{"formula": "LaIrPtAl5 intermetallic", "sg": "Imm2", "xc": "r2SCAN", "Pt 5d electron count per atom (filled states)": 9.0, "mean energy of the filled platinum 5d states measured from the Fermi level [eV]": -4.50, "Al 3p electron count per atom (filled states)": 2.1, "mean energy of the filled aluminum 3p states measured from the Fermi level [eV]": -3.63}